rock-salt RbF in Fm-3m
functional: revPBE
cell volume (8 atoms): 204.4 Å³

Ti2VGe6 in C222
functional: HSE06 hybrid DFT
cell volume: 272.0 Å³
number of atoms in the cell: 18

IrB in No. 63
functional: HSE06 hybrid DFT
cell volume (Z = 4): 89.49 Å³

RbKS3 in No. 36
functional: r2SCAN meta-GGA
cell volume (Z = 4): 575.3 Å³
volume per atom: 28.76 Å³

ZnSe in P63/mmc
functional: DFT (PBEsol)
cell volume (Z = 2): 74.14 Å³

Ti3Mn3Cr2 in No. 166
functional: r2SCAN meta-GGA
cell volume (hexagonal axes): 300.4 Å³
number of atoms in the cell: 24

wurtzite InAs in P63mc
functional: revPBE
cell volume: 120.4 Å³
number of formula units Z: 2
volume per atom: 30.10 Å³

Zr5TiN in No. 8
functional: r2SCAN meta-GGA
cell volume: 277.8 Å³
number of atoms in the cell: 14

YMg5Si in No. 129
functional: r2SCAN meta-GGA
cell volume: 309.0 Å³
number of formula units Z: 2

HfTa3Nb2C6 in No. 156
functional: DFT (PBEsol)
cell volume: 133.9 Å³
number of formula units Z: 1

Ba2Pt2Al in No. 166
functional: r2SCAN meta-GGA
cell volume (hexagonal axes): 500.2 Å³
number of formula units Z: 3

Sc2AsSb in No. 74
functional: SevenNet-l3i5 (machine-learned potential)
cell volume: 737.7 Å³
number of atoms in the cell: 32

InHfSbS5 in No. 11
functional: r2SCAN+rVV10
cell volume: 1543 Å³
number of formula units Z: 8
volume per atom: 24.11 Å³

Au in No. 225
functional: r2SCAN meta-GGA
cell volume: 70.28 Å³
number of atoms in the cell: 4
volume per atom: 17.57 Å³

Mg2CuV2O8 in No. 14
functional: PBE+U
cell volume (26 atoms): 301.6 Å³
volume per atom: 11.60 Å³

TiS in No. 187
functional: r2SCAN meta-GGA
cell volume (2 atoms): 29.66 Å³
volume per atom: 14.83 Å³

TiAl in Fd-3m
functional: vdW-DF2
cell volume: 270.4 Å³
number of atoms in the cell: 16
volume per atom: 16.90 Å³

NaLuS2 in No. 166
functional: optB86b-vdW
cell volume (hexagonal axes, 12 atoms): 256.7 Å³
volume per atom: 21.39 Å³

spinel FeCr2O4
functional: PBE+D3
remark: D3 may have made this false
cell volume (56 atoms): 576.8 Å³
volume per atom: 10.30 Å³

FeScSe3 in No. 2
functional: r2SCAN+rVV10
cell volume (80 atoms): 1918 Å³

AgSbTe2 in No. 65
functional: OFR2
cell volume: 215.6 Å³
number of atoms in the cell: 8

Cd2Zn4S3Se3 in No. 156
functional: HSE06 hybrid DFT
cell volume (12 atoms): 279.8 Å³

Ba3SbClBr2 in No. 123
functional: HSE06 hybrid DFT
cell volume: 306.8 Å³
number of formula units Z: 1
volume per atom: 43.83 Å³

ScMnNiGe2 in No. 119
functional: r2SCAN meta-GGA
cell volume (Z = 2): 157.7 Å³
volume per atom: 15.77 Å³

InS in No. 164
functional: rev-vdW-DF2
cell volume: 105.8 Å³
number of formula units Z: 2

Ba2ZrTiO6 in Fm-3m
functional: WC
cell volume: 543.6 Å³
number of atoms in the cell: 40

MgWO4 in I41/amd
functional: r2SCAN meta-GGA
cell volume (Z = 4): 304.3 Å³
volume per atom: 12.68 Å³

In in No. 194
functional: DFT (PBEsol)
cell volume: 101.1 Å³
number of atoms in the cell: 4
volume per atom: 25.27 Å³

Cu2HgSnS4 in No. 40
functional: PET-OMat-S (machine-learned potential)
cell volume (Z = 4): 705.1 Å³

YScB12 in No. 123
functional: r2SCAN meta-GGA
cell volume: 135.4 Å³
number of atoms in the cell: 14

TiNbO4 in No. 31
functional: r2SCAN meta-GGA
cell volume: 133.3 Å³
number of formula units Z: 2

RbPbAsCl6 in No. 149
functional: r2SCAN+rVV10
cell volume: 292.5 Å³
number of atoms in the cell: 9